Calculated properties

r2SCAN+D4 gives GeAs$_{4}$Se$_{4}$ (space group No. 164) a solar-weighted absorptance of a planar surface of 40 %, a plasmonic quality factor −ε$_{1}$/ε$_{2}$ at 633 nm of 0.00, a reflectivity at 633 nm of 61 % and a polarization-dependent reflectance difference (633 nm) of 1 points.